Computed values

Within r2SCAN+rVV10, an antiperovskite Ti3InN(100)/SiC(110) (F-43m) stack is found to have a shortest distance across of 1.85 Å and an interface dipole of -1.36 eV. Within HSE06, interstitial La (La(i)) in potassium lanthanum sulfide (R-3m) is found to have a transition level above valence band (0/-1) of 3.38 eV and a transition level below conduction band (0/-1) of 0.11 eV. Within r2SCAN, Sc2CoNi3 (R-3m) is found to have a quadrupole coupling size (Co) of 19.0 MHz, a highest NQR line (Co) of 4.08 MHz, a field gradient Vzz (Ni) of -2.95 ×10²¹ V/m², a field gradient's asymmetry (Ni) of 0.77, a quadrupole coupling size (Ni) of 11.6 MHz and a highest NQR line (Ni) of 6.33 MHz. Within LDA, In2CuTiS4 (Amm2) (in the In2CuMnS4 lattice) is found to have a density of states within about 0.2 eV of the Fermi level of 0.580 states/eV per atom and a largest spin moment on one atom of 0.001 μB. Within r2SCAN+U+rVV10, MnH2Br4 (P-1) is found to have a volume of 23.4 Å³/atom. Within r2SCAN+rVV10, K2UAsS5 (Cmc21) is found to have a sizes of spin moments (with spin-orbit coupling, U) of 1.04 μB. MnIn2OsO8 (Cmmm) was studied in r2SCAN+U, where its mean Bader charge (Mn) equals 1.85 e, its mean Bader charge (In) equals 2.04 e, its mean Bader charge (Os) equals 2.82 e and its mean Bader charge (O) equals -1.09 e. Within PBEsol, AuP (Imma) is found to have a calculated band gap of 0.00 eV. Substitutional Hf (HfSb) in rhombohedral antimony (R-3m) (sublattice concentration 1/54) was studied in r2SCAN+D3(BJ), where its substitution energy equals 0.76 eV. A neutral W vacancy (Vac(W)) in V3WMo4 (P4/mmm) (supercell of 32 atoms) was studied in r2SCAN, where its mean outward shift of the defect site's first shell of neighbours equals -0.077 Å and its largest shift of a host atom equals 0.077 Å. Within r2SCAN, Y2Ir5ZnB2 (P4/mbm) is found to have a volume of 14.3 Å³/atom. CaSe2 (C2/c) was studied in HSE06, where its calculated band gap equals 1.27 eV. Mo0.5W0.5Te2 on HfNBr was studied in HSE06 with r2SCAN's spin-orbit shift, where its calculated lower sheet's gap equals 2.97 eV and its calculated upper sheet's gap equals 1.29 eV. InTeSe (P21/c) was studied in HSE06, where its calculated least direct gap equals 1.52 eV. La2Au4InSn3 (P-4m2) was studied in r2SCAN, where its energy of formation equals -0.69 eV/atom. Within r2SCAN, Sc2V2C3 (C2/m) is found to have a shear modulus of 128 GPa and a Young's modulus of 308 GPa. copper zinc silicon sulfide (Pmn2_1) was studied in r2SCAN, where its field gradient Vzz (Cu) equals -1.68 ×10²¹ V/m², its field gradient's asymmetry (Cu) equals 0.88, its quadrupole coupling size (Cu) equals 8.95 MHz, its highest NQR line (Cu) equals 5.02 MHz, its field gradient Vzz (Zn) equals 1.48 ×10²¹ V/m² and its field gradient's asymmetry (Zn) equals 0.42. CaLaAg2 (P4/mmm) was studied in r2SCAN, where its permittivity at 633 nm (ε1) equals -5.7 and its permittivity at 633 nm (ε2) equals 8.9. Within r2SCAN, europium(II) thiocyanate (C2/c) is found to have a hole mass (along c) of 36 m_e. Within r2SCAN, YbYAl6(BO3)8 (R32) is found to have a volume of 9.0 Å³/atom. Within r2SCAN, InGa4P3As2 (R3m) (uniaxial [11-20] strain of +1%) is found to have a calculated band gap of 1.12 eV. Within r2SCAN, Sc2HfGa5 (I4mm) is found to have a states at Fermi level with spin-orbit coupling of 0.38 per eV per atom. chalcopyrite-type CuPN2 (temperature: 600 K) was studied in r2SCAN, where its lattice thermal conductivity (a) equals 5.7 W/(m K), its lattice thermal conductivity (b) equals 5.7 W/(m K) and its lattice thermal conductivity (c) equals 7.5 W/(m K). thallium dodecahydro-closo-dodecaborate (Fm-3) was studied in r2SCAN+rVV10, where its bulk modulus equals 18 GPa.